Reported measurements

| formula | volume of the unit cell, measured |
|---|---|
| TbFe2Ge2 (ThCr2Si2 type, I4/mmm, Z = 2, powder, X-ray diffraction) | 165.7 Å³, or 16.57 Å³ per atom |